ZnCuO₂ in P3m1; GGA-PBE; unit-cell volume: 48.19 Å³; number of atoms in the cell: 4; volume per atom: 12.05 Å³
GaAlN2 in P-4m2; GGA-PBEsol; cell volume (8 atoms): 87.33 Å³; volume per atom: 10.92 Å³
ZnV₃ in P4/mmm; DFT-LDA; volume of the unit cell (4 atoms): 50.82 Å³
MgLiBN₂ in I-4m2; SevenNet-0 (machine-learned potential); unit-cell volume (Z = 2): 129.2 Å³
ordered In₀.₆Ga₀.₄P in I-4m2; DFT-LDA; cell volume: 454.7 Å³; number of atoms in the cell: 20
MnKO₂ in I-42d; PET-OMat-S (machine-learned potential); unit cell volume (Z = 4): 254.7 Å³; volume per atom: 15.92 Å³
AlBr₂Cl in Amm2; r2SCAN+rVV10; unit cell volume (16 atoms): 430.1 Å³
Nb₂Ta₂CN₃ in P4/mmm; GGA-PBE; conventional cell volume (8 atoms): 87.22 Å³
TlK₂As in Amm2; WC; unit-cell volume: 282.0 Å³; number of atoms in the cell: 8; volume per atom: 35.26 Å³
Fe₃CoN₄ in Pmm2; GGA-PBEsol; conventional cell volume: 73.33 Å³; number of atoms in the cell: 8
ScY₇O₁₂ in R-3; r2SCAN meta-GGA; volume of the conventional unit cell (hexagonal axes, 60 atoms): 870.6 Å³
Al₆Pt₂CaSr in Amm2; r2SCAN+rVV10; conventional cell volume: 401.0 Å³; number of atoms in the cell: 20
CuAl3As2Se2 in P-4m2; r2SCAN meta-GGA; unit cell volume: 177.8 Å³; number of atoms in the cell: 8; volume per atom: 22.23 Å³
KCsTeSe in P3m1; r2SCAN meta-GGA; volume of the conventional unit cell: 179.4 Å³; number of atoms in the cell: 4
InB₄NP₄ in R3m; HSE06 hybrid DFT; cell volume (hexagonal axes, 30 atoms): 373.2 Å³
Sc₂Si₅Sb₃ in Cmcm; r2SCAN+rVV10; unit cell volume: 948.8 Å³; number of atoms in the cell: 40; volume per atom: 23.72 Å³